Simulation summary

Formula	Symmetry	Case	Method	Remark	Result
Mg2Au	Pnma	(210) surface, ending in MgAu over Mg	r2SCAN	-	displacement of surface magnesium atoms away from the middle of the slab -0.10 angstrom; displacement of surface gold atoms away from the middle of the slab 0.08 angstrom
Sc₃Pt₂Au(1 0 0)	P4/mmm, tetragonal	outermost layer a half layer of Pt₂Au, subsurface 3 Sc	r2SCAN	-	displacement of surface platinum atoms away from the middle of the slab -0.26 angstrom; displacement of surface gold atoms away from the middle of the slab -0.16 angstrom
RhIn₃(0 0 1)	P4₂/mnm, tetragonal	outermost layer In, subsurface RhIn	r2SCAN	-	displacement of surface indium atoms away from the middle of the slab -0.07 angstrom
Y₃Ga₅(1 1 0)	Pnma, orthorhombic	outermost layer a half layer of Ga, subsurface Y, Y, YGa, Ga, Ga, 2 Ga, Ga, Ga, YGa, Y, Y, 2 Ga and Y	r2SCAN	-	displacement of surface gallium atoms away from the middle of the slab -0.02 angstrom
Aurivillius-phase BaBi₂Ta₂O₉(1 0 1)	I4/mmm, tetragonal	outermost layer a half layer of O, subsurface TaO, O and O	r2SCAN	-	displacement of surface oxygen atoms away from the middle of the slab 0.21 angstrom
CaPtSn(1 0 1)	Pnma, orthorhombic	outermost layer Ca, subsurface Pt, Ca and Sn	r2SCAN	-	displacement of surface calcium atoms away from the middle of the slab -0.05 angstrom
LuGa₂(0 0 1)	Imma, orthorhombic	outermost layer 2 Ga, subsurface Lu	r2SCAN	-	displacement of surface gallium atoms away from the middle of the slab -0.07 angstrom
Ca₂PdCu(0 0 1)	P2₁/m, monoclinic	outermost layer Ca, subsurface Cu	r2SCAN	-	displacement of surface calcium atoms away from the middle of the slab -0.19 angstrom
In₂(C₂O₄)(SeO₃)₂·4H₂O(0 0 1)	P1̄, triclinic	outermost layer O, subsurface O and H	r2SCAN+rVV10	-	displacement of surface oxygen atoms away from the middle of the slab 0.09 angstrom
La₃P₂Te(101̄2)	P3̄m1, trigonal	outermost layer La, subsurface LaP₂Te	r2SCAN+rVV10	-	displacement of surface lanthanum atoms away from the middle of the slab -0.14 angstrom
Hf₃BN₂(0 1 1)	Immm, orthorhombic	outermost layer a half layer of Hf, subsurface N, Hf and B	r2SCAN	-	displacement of surface hafnium atoms away from the middle of the slab -0.17 angstrom
LaScNi2Ga2	P-3m1	(10-11) surface, ending in half a plane of Sc over Ni	r2SCAN	-	displacement of surface scandium atoms away from the middle of the slab -0.03 angstrom
Na₂Ti₂Sb₂O(1 0 3)	I4/mmm, tetragonal	outermost layer a half layer of Ti, subsurface Na	r2SCAN	-	displacement of surface titanium atoms away from the middle of the slab -0.47 angstrom
TaNb₂Mo₃(1 0 3)	P4/mmm, tetragonal	outermost layer TaNb₂Mo₃, subsurface TaNb₂Mo₃	r2SCAN	-	displacement of surface niobium atoms away from the middle of the slab -0.05 angstrom; displacement of surface molybdenum atoms away from the middle of the slab -0.05 angstrom; displacement of surface tantalum atoms away from the middle of the slab -0.08 angstrom
YF₃(101̄0)	P3̄c1, trigonal	outermost layer F, subsurface YF, F and F	r2SCAN	-	displacement of surface fluorine atoms away from the middle of the slab 0.53 angstrom
Hf3TaC4	R-3m	(01-12) surface, ending in half a plane of C over half a plane of Hf, half a plane of C and HfTa	r2SCAN	-	displacement of surface carbon atoms away from the middle of the slab -0.22 angstrom
alpha-Sr₂P₂O₇(0 0 1)	-	outermost layer O (out of 3 O), subsurface P, O, 2 O (out of 3 O) and Sr	r2SCAN	-	displacement of surface oxygen atoms away from the middle of the slab -0.07 angstrom
C4H6MnO6	P212121	(001) surface, ending in H (out of H3O2) over H2O2 (out of H3O2) and MnO	r2SCAN+U+rVV10	-	displacement of surface hydrogen atoms away from the middle of the slab -0.17 angstrom
Sr₃Al₂As₄(1 1 0)	C2/c, monoclinic	outermost layer Sr, subsurface As	r2SCAN+rVV10	-	displacement of surface strontium atoms away from the middle of the slab -0.18 angstrom
LiSrP(0001)	P6₃/mmc, hexagonal	outermost layer a half layer of Sr, subsurface LiP	r2SCAN	The ionisation energy lies outside the usual range, so it may be wrong	displacement of surface strontium atoms away from the middle of the slab -0.41 angstrom
defect chalcopyrite ZnIn₂Te₄(1 0 0)	-	outermost layer Te, subsurface Te and ZnIn₂	r2SCAN+rVV10	-	displacement of surface tellurium atoms away from the middle of the slab 0.10 angstrom
A15 Ta₃Au(2 1 1)	-	outermost layer Ta, subsurface TaAu	r2SCAN	-	displacement of surface tantalum atoms away from the middle of the slab -0.28 angstrom
C15 LaRu2	Fd-3m	(111) surface, ending in half a plane of Ru over La	r2SCAN	-	displacement of surface ruthenium atoms away from the middle of the slab -0.50 angstrom
Ge₂SiS₄(1 1 0)	P2₁/c, monoclinic	outermost layer GeS, subsurface S	r2SCAN+rVV10	-	displacement of surface sulfur atoms away from the middle of the slab -0.02 angstrom; displacement of surface germanium atoms away from the middle of the slab -0.09 angstrom
Sb2F7	P21/m	(101) surface, ending in F over 3 F	r2SCAN+rVV10	-	displacement of surface fluorine atoms away from the middle of the slab 0.15 angstrom
CrB-type SrGe(0 1 0)	Cmcm, orthorhombic	outermost layer Sr, subsurface Ge	r2SCAN	-	displacement of surface strontium atoms away from the middle of the slab -0.04 angstrom
Ta₂S(0 0 1)	Pbcm, orthorhombic	outermost layer a half layer of S, subsurface Ta	r2SCAN	-	displacement of surface sulfur atoms away from the middle of the slab -0.10 angstrom
BaCuSi(1 1 0)	P2₁3, cubic	outermost layer a half layer of Ba, subsurface BaCuSi	r2SCAN	-	displacement of surface barium atoms away from the middle of the slab -0.13 angstrom
Nb₄VSi₃(1 0 1)	I4/mcm, tetragonal	outermost layer Nb, subsurface Si	r2SCAN	-	displacement of surface niobium atoms away from the middle of the slab -0.31 angstrom
Sr₂Sn(1 0 1)	Pnma, orthorhombic	outermost layer Sn, subsurface Sr	r2SCAN	-	displacement of surface tin atoms away from the middle of the slab -0.23 angstrom
Er(OH)₂Cl(1 0 1̄)	P2₁/m, monoclinic	outermost layer O, subsurface H	r2SCAN+rVV10	-	displacement of surface oxygen atoms away from the middle of the slab 0.00 angstrom
ErMn₂Si₂(0 0 1)	I4/mmm, tetragonal	outermost layer a half layer of Er, subsurface Si	r2SCAN	-	displacement of surface erbium atoms away from the middle of the slab -0.28 angstrom